Simulation summary

* ZnIn2O4 (space group Pnma): r²SCAN a-axis electron effective mass 0.22 m₀, m<sub>e</sub>* along c 0.25 m₀, electron m* (∥ b) 0.25 m₀
* Ca<sub>2</sub>Zr<sub>7</sub>O<sub>16</sub> (space group R-3, #148), conduction electrons: r2SCAN+SOC peak relaxation-time-normalized power factor at 300 K 11 ×10¹⁰ W/(m K² s), peak relaxation-time-normalized power factor at 600 K 12 ×10¹⁰ W/(m K² s), peak relaxation-time-normalized power factor at 900 K 14 ×10¹⁰ W/(m K² s)
* rock salt TaC (space group Fm-3m, #225): r²SCAN E<sub>f</sub> -0.7 eV per atom [lab value: formation enthalpy = -34 kcal/mol (cubic face-centered)]
* Y2Se (space group Cmcm): r2SCAN+rVV10 V<sub>zz</sub> at the Se nucleus 2.13 ×10²¹ V/m², asymmetry parameter of the electric field gradient at Se 0.76
* HgScCl3 (space group R-3): r2SCAN+rVV10 electron mass m* in the basal (ab) plane 3.0 m₀, m<sub>e</sub>* along c 16 m₀
* amorphous (ZnO)<sub>0.72</sub>(SnO<sub>2</sub>)<sub>0.28</sub>: r2SCAN+rVV10 (remark: a learned potential made the glass) mass density (ρ) 5.966 g cm⁻³, Young modulus 104.583 GPa, average number of nearest neighbors per cation 4.694, avg. bond length 2.016 Å, formation energy -1.633 eV per atom
* ZrZnSb<sub>2</sub> (space group Amm2, #38): r²SCAN average net Bader charge per Zr atom 1.45 e, average net Bader charge per Zn atom -0.01 e, average net Bader charge per Sb atom -0.72 e
* RbHg<sub>2</sub>F<sub>5</sub> (space group Cmcm, #63): r²SCAN conduction-band density-of-states effective mass 0.53 m₀, effective DOS N<sub>c</sub> (T = 300 K) 9.7e+18 cm^-3, energy of the next conduction band above the lowest one 1.05 eV, effective hole mass 3.0 m₀, m*<sub>DOS</sub>,h 7.6 m₀, effective density of states in the valence band at 300 K 5.2e+20 cm^-3
* In<sub>2</sub>TeO<sub>6</sub> (space group P321, #150): r²SCAN distance to the convex hull 0.0 meV/atom, cohesive energy 4.26 eV per atom, calculated density 6.76 g cm⁻³, ΔE<sub>f</sub> with SOC -1.572 eV per atom
* Y<sub>3</sub>MgNi<sub>2</sub> (space group P4/mmm, #123): r²SCAN computed electronic band gap 0.0 eV
* MnAl<sub>0.75</sub>Mg<sub>0.25</sub>Ge (space group P4/nmm, #129), statistically disordered mixed crystal: r²SCAN E<sub>f</sub> -0.2 eV per atom
* BaIrF6 (space group R-3): r²SCAN Curie point T<sub>c</sub> 0.55 K, mean-field ordering temperature 0.77 K, Curie-Weiss temperature θ<sub>CW</sub> 0.77 K, magnon band width 0.90 meV, spin-wave stiffness constant D 1.7 meV Å², magnetic exchange stiffness (A<sub>ex</sub>) 0.01 pJ/m
* Tl3NpSb3S8 (space group R-3m): r2SCAN+rVV10 largest sphere-integrated spin magnetisation 2.95 μ_B
* Mg<sub>3</sub>PtO<sub>5</sub> (space group Pmn2<sub>1</sub>, #31), without spin polarization: r²SCAN calculated density 6.50 g cm⁻³, cohesive energy 4.93 eV per atom
* w-AlN, oxygen-sulfur pair (O<sub>N</sub>–S<sub>N</sub>): r²SCAN metastable (+2/+1) defect level above the top of the valence band 3.68 eV, metastable (+1/0) defect level above the top of the valence band 3.85 eV
* Sr<sub>2</sub>YbCu<sub>2</sub>O<sub>4</sub>Cl<sub>2</sub> (space group I4/mmm, #139): r2SCAN+U strontium 4d density of states at the Fermi energy per eV per strontium atom 0.012, ytterbium 5d density of states at the Fermi energy per eV per ytterbium atom 0.004, ytterbium 4f density of states at the Fermi energy per eV per ytterbium atom 4.72, copper 3d density of states at the Fermi energy per eV per copper atom 0.20, oxygen 2p density of states at the Fermi energy per eV per oxygen atom 0.11, chlorine 3p density of states at the Fermi energy per eV per chlorine atom 0.001